At the r²SCAN+rVV10 level, ordered AuSe0.5S0.5 in Cm shows a root-mean-square displacement of Au along one axis at 0 K of 0.038 Å, a root-mean-square displacement of Se along one axis at 0 K of 0.042 Å and a root-mean-square displacement of S along one axis at 0 K of 0.050 Å. According to DFT-r2SCAN, LiBa2Fe2N3 in C2/c has a root-mean-square displacement of Li along one axis at 0 K of 0.086 Å, a root-mean-square displacement of Ba along one axis at 0 K of 0.038 Å, a root-mean-square displacement of Fe along one axis at 0 K of 0.042 Å and a root-mean-square displacement of N along one axis at 0 K of 0.062 Å. At the DFT-r2SCAN level, MnInCr4S8 in F-43m shows a root-mean-square displacement of Mn along one axis at 0 K of 0.047 Å, a root-mean-square displacement of In along one axis at 0 K of 0.039 Å, a root-mean-square displacement of Cr along one axis at 0 K of 0.043 Å and a root-mean-square displacement of S along one axis at 0 K of 0.049 Å. At the DFT-r2SCAN level, Sr3N2 (tristrontium dinitride) in R-3 shows a root-mean-square displacement of Sr along one axis at 0 K of 0.042 Å and a root-mean-square displacement of N along one axis at 0 K of 0.068 Å. At the DFT-r2SCAN level, Ba2MgGa2P4 in C2/m shows a root-mean-square displacement of Ba along one axis at 0 K of 0.042 Å, a root-mean-square displacement of Mg along one axis at 0 K of 0.070 Å, a root-mean-square displacement of Ga along one axis at 0 K of 0.045 Å and a root-mean-square displacement of P along one axis at 0 K of 0.053 Å. According to DFT-r2SCAN, NASICON-type calcium titanium phosphate has a root-mean-square displacement of Ca along one axis at 0 K of 0.061 Å, a root-mean-square displacement of Ti along one axis at 0 K of 0.039 Å, a root-mean-square displacement of P along one axis at 0 K of 0.039 Å and a root-mean-square displacement of O along one axis at 0 K of 0.061 Å. According to r²SCAN+U+rVV10, CrF5 (chromium(V) fluoride) in Pbcm has a root-mean-square displacement of Cr along one axis at 0 K of 0.047 Å and a root-mean-square displacement of F along one axis at 0 K of 0.072 Å. According to r²SCAN+U, defect antifluorite Li6CoO4 has a root-mean-square displacement of Li along one axis at 0 K of 0.079 Å, a root-mean-square displacement of Co along one axis at 0 K of 0.042 Å and a root-mean-square displacement of O along one axis at 0 K of 0.056 Å. At the DFT-r2SCAN level, NaLi2LaP2 in P-3m1 shows a root-mean-square displacement of Na along one axis at 0 K of 0.068 Å, a root-mean-square displacement of Li along one axis at 0 K of 0.090 Å, a root-mean-square displacement of La along one axis at 0 K of 0.036 Å and a root-mean-square displacement of P along one axis at 0 K of 0.052 Å. At the DFT-r2SCAN level, tetragonal pentamolybdenum trisilicide in I4/mcm shows a root-mean-square displacement of Mo along one axis at 0 K of 0.032 Å and a root-mean-square displacement of Si along one axis at 0 K of 0.045 Å. According to r²SCAN+rVV10, BaBi2O4 in C2/m has a root-mean-square displacement of Ba along one axis at 0 K of 0.039 Å, a root-mean-square displacement of Bi along one axis at 0 K of 0.033 Å and a root-mean-square displacement of O along one axis at 0 K of 0.065 Å. At the DFT-r2SCAN level, YPt2Sn in P63/mmc shows a root-mean-square displacement of Y along one axis at 0 K of 0.038 Å, a root-mean-square displacement of Pt along one axis at 0 K of 0.032 Å and a root-mean-square displacement of Sn along one axis at 0 K of 0.036 Å. At the DFT-r2SCAN level, Ba2Bi2O7 in Imma shows a root-mean-square displacement of Ba along one axis at 0 K of 0.039 Å, a root-mean-square displacement of Bi along one axis at 0 K of 0.027 Å and a root-mean-square displacement of O along one axis at 0 K of 0.061 Å. At the r²SCAN+U level, Ba4Mn2O7 in Cmce shows a root-mean-square displacement of Ba along one axis at 0 K of 0.035 Å, a root-mean-square displacement of Mn along one axis at 0 K of 0.037 Å and a root-mean-square displacement of O along one axis at 0 K of 0.061 Å. At the DFT-r2SCAN level, Na2MgSiO4 in Pc shows a root-mean-square displacement of Na along one axis at 0 K of 0.065 Å, a root-mean-square displacement of Mg along one axis at 0 K of 0.050 Å, a root-mean-square displacement of Si along one axis at 0 K of 0.042 Å and a root-mean-square displacement of O along one axis at 0 K of 0.059 Å. According to r²SCAN+rVV10, Sc4Bi3Te in Cmmm has a root-mean-square displacement of Sc along one axis at 0 K of 0.051 Å, a root-mean-square displacement of Bi along one axis at 0 K of 0.033 Å and a root-mean-square displacement of Te along one axis at 0 K of 0.038 Å.